Calculated properties

Within DFT-r2SCAN, Mg4RhPtSi2 (P-6m2, no. 187) is found to have a phonon energy below which half of the resistivity at 77 K lies of 14 meV.
CoNi3Si8 (Pm-3m) was studied in DFT-r2SCAN, where its phonon energy below which half of the resistivity at 77 K lies equals 16 meV.
Pt5AgSi (P4/mmm) was studied in PBEsol + SOC, where its phonon energy below which half of the resistivity at 77 K lies equals 10 meV.
Within DFT-r2SCAN, Ti2GeSi3 (Pmmn, no. 59) is found to have a phonon energy below which half of the resistivity at 77 K lies of 21 meV.